First-principles data

Q: What does r²SCAN give for CaNbN2 in R-3m?
A: The DOS at E$_F$ is 0.41 per eV per atom.

Q: What does r²SCAN give for BaSrPtAg in F-43m?
A: The ε″ (interband, 0.5 eV) is 12, the ε″ (interband, 0.75 eV) is 4.5, the ε″ (interband, 1 eV) is 2.9, the ε″ (interband, 1.25 eV) is 3.0, the ε″ (interband, 1.5 eV) is 5.8 and the ε″ (interband, 2 eV) is 18.

Q: What does r²SCAN give for Hf$_6$IrSn$_2$ in P-62m, #189?
A: The number of electrons in occupied 5p states per Sn atom is 3.0 and the E$_F$-referenced center of mass of the occupied Sn 5p partial DOS is -3.09 eV.

Q: What does HSE06 give for KAlH4P4O14 in P-1?
A: The electronic dielectric constant is 2.38, the n is 1.54, the optical anisotropy Δn is 0.050, the below-gap reflectance is 0.045 and the electronic polarizability α$_e$ is 19.6 Å³ per formula unit.

Q: What does r²SCAN give for Mg$_6$Rh$_5$Ir in Immm, #71?
A: The product of resistivity and electron mean free path along the least favourable axis is 8.85 ×10⁻¹⁶ Ω m².

Q: What does r²SCAN give for CsK$_4$Ag$_3$F$_{12}$ in Im-3, #204?
A: The theoretical band gap of the insulating spin channel is 2.50 eV.

When CuAlS2 (I-42d) is measured, the band gap is 3.5 eV (chalcopyrite, direct) and the band gap is 3.49 eV (chalcopyrite, direct).
Q: What does HSE06 give for chalcopyrite copper aluminium disulphide?
A: The theoretical direct gap E$_g$^dir is 3.16 eV and the theoretical E$_g$^SOC is 3.15 eV.

Q: What does r²SCAN give for Ba2CeCu2S5 in C2/m, No. 12?
A: The volume is 23.5 A^3/atom.

Task: estimate the r²SCAN result for the (101) facet of PrNi$_2$P$_2$ in I4/mmm, #139 (top layer P, then Ni).
Answer: γ$_{surf}$ 1.18 J/m^2

Q: What does r2SCAN+rVV10 give for C$_{10}$H$_{10}$CoN$_4$O$_4$ in P2$_1$/c, #14?
A: The single-crystal elastic constant C44 is 20.1 GPa, the single-crystal elastic constant C55 is 21.9 GPa, the single-crystal elastic constant C66 is 13.0 GPa, the single-crystal elastic constant C15 is 16.0 GPa, the single-crystal elastic constant C25 is 0.6 GPa and the single-crystal elastic constant C35 is 24.6 GPa.

Task: estimate the r2SCAN+rVV10 result for Ag3VTe4 in P-43m.
Answer: energy spacing of the two uppermost valence bands 0.00 eV

Q: What does r²SCAN give for Ca$_2$AgSbO$_6$ in P2$_1$/m, #11?
A: The ε(0) is 14.7.

Q: What does r2SCAN+rVV10 give for hexagonal MoC(10-10) deposited on cubic InP(110) (remark: this method failed a lab check: work of separation)?
A: The work of separation (WoS) is 1.82 J/m^2.

Q: What does HSE06 with spin–orbit coupling give for electrons in the conduction band of PbLa$_3$VO$_8$ in Cmcm, #63?
A: The absolute Seebeck coefficient S(T = 900 K) at doping level N = 1e+18 cm⁻³ is -800 μV/K, the absolute Seebeck coefficient S(T = 900 K) at doping level N = 1e+19 cm⁻³ is -601 μV/K, the absolute Seebeck coefficient S(T = 900 K) at doping level N = 1e+20 cm⁻³ is -402 μV/K and the absolute Seebeck coefficient S(T = 900 K) at doping level N = 1e+21 cm⁻³ is -200 μV/K.

Q: What does r²SCAN give for NiCr$_2$Te$_4$ in Fd-3m, #227?
A: The μ_Ni is -0.68 μB, the μ_Cr is 3.11 μB and the μ_Te is -0.14 μB.

Task: estimate the r²SCAN result for high-temperature barium metagermanate.
Answer: ⟨ε$_{static}$⟩ 11.1, average polar optical phonon energy ħω_po 41 meV and mean phonon energy 41 meV

Q: What does r2SCAN+rVV10 give for CaLa6Te8 in Fm-3m (remark: metallic, and in good metals electrons carry most of the heat)?
A: The bulk-to-shear modulus ratio is 1.97, the longitudinal speed of sound is 3.82 km s⁻¹, the shear-wave speed c$_s$ is 2.10 km s⁻¹, the Debye-averaged speed of sound is 2.34 km s⁻¹, the T$_{Debye}$ is 212 K and the minimum lattice thermal conductivity is 0.41 W m⁻¹ K⁻¹.

Task: estimate the r²SCAN result for the magnesium interstitial in glassy SiO$_2$ (mean over sites) (remark: the same calculation in HSE06 failed its lab check; a learned potential made the glass).
Answer: trap level E$_t$ − E$_v$ (2+/+) 3.34 eV and trap level E$_t$ − E$_v$ (+/0) 4.04 eV

Task: estimate the r2SCAN+U result for Nb2V4O9 in P-3c1 (gap: HSE06, wavelength: 589, thickness: 30).
Answer: theoretical Kane energy at the minimum direct band gap 0.00 eV

Q: What does r2SCAN+rVV10 give for I41/amd Sn(101) on Fd-3m HfMo2(110)?
A: The work of separation (WoS) is 3.45 J/m^2, the closest atomic contact across the interface is 2.84 Å and the contact potential difference Φ(Sn) − Φ(HfMo$_2$) is -0.0334 eV.

Task: estimate the DD-RSH-CAM result for B$_2$PAs in P-4m2, #115.
Answer: theoretical min. direct gap 1.998 eV

Task: estimate the r²SCAN result for Tl$_2$CaF$_8$ in C2/m, #12.
Answer: hole effective mass at 14° from [10−1] 3.0 m0, hole effective mass along [010] 7.8 m0 and hole effective mass at 16° from [101] 25 m0

Q: What does HSE06 give for Hg$_4$CdSe$_2$Te$_3$ in Imm2, #44 (+0.5% biaxial strain in the (010) plane)?
A: The E$_{strained}$ − E$_{unstrained}$ is 0.400 meV/atom and the ⟨σ$_∥$⟩ (tension positive) is 0.366 GPa.

Q: What does r²SCAN give for PdIn$_6$Sn$_2$ in Amm2, #38?
A: The CIELAB lightness L* is 92, the CIELAB a* (+ red, − green) is 0.00, the CIELAB b* is 1 and the colour coordinate C* (CIELAB) is 1.

Task: estimate the r²SCAN result for the (110) facet of Pb$_3$Sn$_2$SeTe$_4$ in I4/mmm, #139 (12.6 Å film).
Answer: theoretical bandgap 0.73 eV

Q: What does r²SCAN give for K$_2$Ge$_2$H$_4$ICl in Pm, #6?
A: The average first-shell bond length around the H site is 1.603 Å.

Q: What does r2SCAN with independent particles and HSE06's gap, at 589 nm give for Cd3Al2Ge3O12 in Ia-3d (gap: HSE06, wavelength: 589, thickness: 500)?
A: The n at 589 nm (for ħω < direct E$_g$) is 1.89 and the birefringence at 589 nm (if below the direct band gap) is 0.000.

Q: What does HSE06+BSE give for NiZnC4N4 in P42/mcm (at 3 GPa)?
A: The E$_X$ (lowest bright state) is 2.885 eV.

Task: estimate the r2SCAN+rVV10 result for C$_{17}$H$_{16}$ClN$_2$O$_2$P in P-1, #2.
Answer: volume 10.2 A^3/atom

Task: estimate the r²SCAN result for the (100) facet of CaNi$_3$Al$_2$ in Cmmm, #65 (no spin).
Answer: γ$_{surf}$ 1.53 J/m^2

Q: What does PBEsol+DMFT at 600 K with a fixed double counting, paramagnetic give for MnGe$_2$ in I4/mcm, #140 (double counting: fixed, bands: pbesol, kelvin: 600)?
A: The charge gap of the paramagnetic DMFT solution is 0.0 eV, the effective mass enhancement from dynamical mean-field theory is 3.40, the coefficient of the T-linear electronic heat capacity per formula unit in DMFT is 37.2 mJ/(mol K²), the max. long-lived local moment m$_z$ (DMFT, PM phase) is 1.60 μB and the largest equal-time local moment ⟨m_z²⟩^(1/2) from dynamical mean-field theory (DMFT) is 2.46 μB.

Task: estimate the r²SCAN result for Ba3Hf2O7 in I4/mmm.
Answer: ⟨q$_{Bader}$⟩(Ba) 1.55 e, ⟨q$_{Bader}$⟩(Hf) 2.66 e and ⟨q$_{Bader}$⟩(O) -1.43 e